| formula | space group | method | remark | result |
|---|---|---|---|---|
| Pb5Si8C | R3m | DFT-LDA | - | unit-cell volume (hexagonal axes, Z = 3) 889.6 Å³; volume per atom 21.18 Å³ |
| IrSn | P-62m | r²SCAN | - | unit-cell volume (6 atoms) 119.2 Å³ |
| barium rhodium germanide Ba$_{2}$Rh$_{3}$Ge | R$\bar{3}$m | r²SCAN | - | unit-cell volume (hexagonal axes, Z = 3) 367.6 Å³ |
| La$_{6}$GeSb$_{2}$ | Amm2 | r²SCAN | - | unit-cell volume 576.1 Å³; number of formula units Z 2; volume per atom 32.00 Å³ |
| In$_{4}$GeO$_{8}$ | C2/m | r2SCAN+rVV10 | - | unit-cell volume (Z = 2) 336.6 Å³; volume per atom 12.95 Å³ |
| lanthanum gallium boride La$_{3}$GaB | C2/m | GGA-PBEsol | doubtful: a reported test of magnetic order or of stability may not show what is said of it | unit-cell volume (Z = 4) 494.0 Å³ |
| Co-In compound CoIn$_{4}$ | Pm$\bar{3}$m | PET-OMat-S (machine-learned potential) | - | unit-cell volume (Z = 1) 125.5 Å³; volume per atom 25.09 Å³ |
| chalcopyrite copper aluminum sulfide | I$\bar{4}$2d | HSE | - | unit-cell volume 298.9 Å³; number of formula units Z 4 |
| Nb-Mo-Al compound NbMo$_{2}$Al | P4/mmm | r²SCAN | - | unit-cell volume 63.80 Å³; number of formula units Z 1 |
| gold indium telluride AuInTe$_{2}$ | I$\bar{4}$2d | AM05 | - | unit-cell volume 526.4 Å³; number of formula units Z 4 |
| AuTeI | P21/c | optB86b-vdW | - | unit-cell volume (Z = 4) 391.1 Å³ |
| WC-type tantalum monocarbide | P$\bar{6}$m2 | GGA-PBE | - | unit-cell volume (Z = 1) 23.31 Å³ |
| MoSnS4 | P-6m2 | optB88-vdW | - | unit-cell volume (Z = 1) 122.8 Å³ |
| ZrCl (zirconium(I) chloride) | R$\bar{3}$m | GGA-PBE | - | unit-cell volume (hexagonal axes) 307.4 Å³; number of formula units Z 6 |
| tantalum platinum silicide TaPt$_{2}$Si$_{3}$ | Pmc2$_{1}$ | PET-OMat-S (machine-learned potential) | - | unit-cell volume (12 atoms) 186.6 Å³ |
| B$_{3}$AlN$_{3}$As | Pm | MACE-MPA-0 (machine-learned potential) | doubtful: it relaxed to a cell whose proportions differ from the given one's by over 8% | unit-cell volume 86.00 Å³; number of formula units Z 1 |